[r2SCAN] trigonal SrTaSbO₆ (P3̄1c, #163): Froehlich coupling parameter of the electron polaron = 3.49, Eb (electron polaron) = 213 meV, average ħω_LO = 62 meV
[r2SCAN] tetragonal YbOs₂Si₂ (I4/mmm, #139), Os_Si–Si_Os double antisite, charge: 0: formation energy of a pair of neighbouring anti-site defects = 2.49 eV
[r2SCAN with spin–orbit coupling] Tutton salt Rb₂Zn(SeO₄)₂·6H₂O: SOC-induced valence-band spin splitting = 0.00 meV, valence-band spin-splitting coefficient α = 0.00 eV Å, conduction-band spin splitting = 0.00 meV, CB spin-splitting coefficient α = 0.00 eV Å
[HISS] hexagonal ScCuIn (P6₃/mmc, #194), (112̄0) surface plane, 9.0 Å thick: DOS within ~0.2 eV of EF = 0.548 states/eV per atom
[r2SCAN+rVV10] NbN(101̄1) (P6̄m2) on top of NbBO₄(100) (I4₁/amd): shortest distance across the interface = 2.02 Å, interface dipole = -1.40 eV
[the study of doping limits (r2SCAN+rVV10, against HSE06's band edges)] trigonal CdSb₄Te₇ (P3̄m1, #164): n-type pinning energy below the CBM = 0.38 eV, p-type doping limit relative to the valence band maximum = 0.11 eV
[r2SCAN] tetragonal La₂Ir₄AuGe₃ (P4̄m2, #115): C_abs/V of a small sphere in water (400–700 nm) = 15 μm²/μm³, C_abs/V of a small sphere in water (700–1350 nm) = 4.6 μm²/μm³
[r2SCAN and r2SCAN+rVV10] monoclinic Ga₂Te₂Se (Cc, #9): static εr = 11.9
[r2SCAN] rhombohedral Al₂B₅N₆P (R3m, #160): cell parameter a = 2.825 Å, cell length c = 48.65 Å, crystallographic density Dx = 3.304 g/cc, nearest-neighbor distance averaged over all atoms = 1.629 Å, shortest P–neighbor distance in the first coordination shell = 1.825 Å, maximum first-shell bond length around phosphorus = 1.962 Å
[r2SCAN] ferroelectric orthorhombic HfO₂, hydrogen at an interstitial site neighboring aluminum substituting for hafnium (Hᵢ–Al_Hf): complex binding energy (Al_Hf⁻ + Hᵢ⁺ → (Al_Hf–Hᵢ)⁰, isolated defects minus complex) = 0.79 eV, complex binding energy (Al_Hf⁻ + Hᵢ⁻ → (Al_Hf–Hᵢ)²⁻, isolated defects minus complex) = -0.02 eV
[r2SCAN] rhombohedral Na₄NdPu₃S₈ (R3̄m, #166) (remark: 4f levels left out): energy above hull (E_hull) = 0.0 meV atom⁻¹, crystallographic density Dx = 5.30 g/cc, total magnetic moment without the 4f contribution = 15.00 μB per formula unit
[r2SCAN] CrRh4Pt (Pmmm): calculated electronic band gap Eg with SOC included = 0.00 eV
[HSE06] orthorhombic TiGeO₄ (Cmmm, #65): bulk modulus calculated with the HSE06 hybrid functional = 245 GPa, HSE06 shear modulus G = 138.2 GPa, HSE06 Young's modulus = 349 GPa
[r2SCAN with HSE06 band edges] monoclinic Mg₂ZnS₃ (Cc, #9), nitrogen substituting for sulfur (N_S), site at 0.38 0.24 0.62, multiplicity 4, Wyckoff letter a (remark: further charges may be stable): zero-phonon line for electron capture in charge state 0 = 3.04 eV, relaxation energy for electron capture in charge state 0 = 0.66 eV, ⟨ħω⟩ (e⁻ capture, initial q = 0) = 43 meV, lower-bound Huang-Rhys factor for capture of an electron by the defect with charge 0 = 15.5, classical barrier for nonradiative electron capture in the 0 charge state = 2.15 eV, free-to-bound emission peak (radiative electron capture, initial q = 0) = 2.38 eV
[r2SCAN+rVV10] tetragonal K₂CaSnSe₄ (I4̄2m, #121): electric field gradient Vzz at K = -1.66 ×10²¹ V/m², ηQ(K) = 0.64, abs(CQ) for K = 2.41 MHz, position of the highest-frequency peak in the potassium NQR spectrum = 1.29 MHz, electric field gradient Vzz at Ca = -2.70 ×10²¹ V/m², ηQ(Ca) = 0.00
[r2SCAN+rVV10] monoclinic C₈H₁₂Cl₆N₄O₂Re (P2₁/c, #14): on-site magnetic moment m_Re = 1.81 Bohr magnetons
[r2SCAN] orthorhombic Co₂HfSi (Cmcm, #63): 3d orbital population per Co atom (occupied states) = 7.8, Co 3d-band center vs. VBM (occupied states) = -2.45 eV, 5d orbital population per Hf atom (occupied states) = 3.2, Hf 5d-band center vs. VBM (occupied states) = -2.81 eV, 3p orbital population per Si atom (occupied states) = 3.1, Si 3p-band center vs. VBM (occupied states) = -4.33 eV
[r2SCAN] tetragonal Ir₅GaAl₄ (P4/mmm, #123): nearest-neighbour bond length d(Ir–Al) = 2.59 Å, nearest-neighbour bond length d(Ir–Ga) = 2.61 Å
[r2SCAN] tetragonal MgIn₆Sn (P4/mmm, #123): DOS(EF) (with SOC) = 0.47 per eV per atom
[r2SCAN with HSE06 band edges] Ba2CaPd3O6 (Fmmm), Co on Pd's site, site 8g at 0.33 0 0 (remark: further charges may be stable): unpaired electron count at charge +1 = 2
[r2SCAN] TlAgPdF6 (P42nm): ⟨V_Bader⟩(Tl) = 27.6 Å^3, ⟨V_Bader⟩(Ag) = 20.8 Å^3, ⟨V_Bader⟩(Pd) = 10.9 Å^3, ⟨V_Bader⟩(F) = 15.4 Å^3
[r2SCAN] orthorhombic Ta₂VRu₃ (Pmma, #51): on-site magnetic moment m_V = 0.13 Bohr magnetons
[r2SCAN with HSE06 band edges] Lu3ScO6 (R-3), Cr on Sc's site, site 3a at 0 0 0 (remark: Its formation energy is below zero at every Fermi level, so either the crystal takes up this defect in bulk, or a competing phase that would limit it isn't listed): emission linewidth at room temperature for electron capture by the +1 charge state = 0.62 eV
[r2SCAN+rVV10] alpha-GeSe (Pnma): 4s orbital population per Ge atom (occupied states) = 1.8, Ge 4s-band center vs. VBM (occupied states) = -6.93 eV, 4p orbital population per Ge atom (occupied states) = 2.0, 4p orbital population per Se atom (occupied states) = 4.3, Se 4p-band center vs. VBM (occupied states) = -3.16 eV